DFT results

Task: estimate the LDA result for Mg₆Se₄TeS (Cm).
Answer: hole mass (harmonic mean over directions) 0.500 m_e

Q: What does r2SCAN+D3(BJ)-ATM give for AgNa₂PO₄ (I4̄2m)?
A: The hole mass (harmonic mean over directions) is 1.712 m_e.